hybrid DFT (HSE06) gives ruthenium on the silicon site in amorphous silicon-nitrogen-oxygen (40 at.% Si, 40 at.% N and 20 at.% O) (remark: this method missed its lab check in oxides; a learned potential made the glass) a standard deviation over sites of the vertical level above valence band (charge -2 to -1) of 0.51 eV.